Calculated properties

| compound | space group | system | method | result |
|---|---|---|---|---|
| La2InBi | Cmcm | - | r²SCAN+rVV10 | mean Bader charge on lanthanum atoms 1.46 e; mean Bader charge on indium atoms -1.30 e; mean Bader charge on bismuth atoms -1.61 e |
| monoclinic UMo5O16 | - | - | r²SCAN+U shifted to the HSE06 gap | refractive index at 589 nm for light polarized along b 2.49; refractive index at 589 nm at 18° to the c axis 2.76; 589 nm refractive index along an indicatrix axis inclined at 17° to a 3.07 |
| K2MnS2(110) surface | Ibam | top layer K, then S, from the bulk band edges | HSE06 hybrid DFT | surface EA -0.5 eV |
| tetragonal W5Si3 (110) deposited on tetragonal Hf3Si2 (100) | - | - | r²SCAN+rVV10 | interface separation energy 4.33 J/m²; shortest film–substrate distance 2.41 angstrom; Φ(W5Si3) − Φ(Hf3Si2) 1.19 eV |
| CsLiTe | P4/nmm | - | r²SCAN+rVV10 | modulus of rigidity 9 GPa; Young's modulus 24 GPa |
| CuV6O15 | P-1 | (010) surface, ending in 2 O over 3 O | r2SCAN meta-GGA | work function Φ 6.3 eV |
| La2Ir3ZnAl4 | P-4m2 | - | r2SCAN meta-GGA | Drude plasma frequency 4.07 eV; root-mean-square Fermi velocity 4.18 ×10⁵ m/s; ρ0λ product 13.1 ×10⁻¹⁶ Ω m²; ħω_p,min 3.01 eV; max. plasma freq. 4.51 eV; figure of merit ρλ along the optimal transport axis 10.9 ×10⁻¹⁶ Ω m² |
| Y7ZrW4N16 | P-1 | - | r2SCAN meta-GGA | V/N 15 Å³/atom |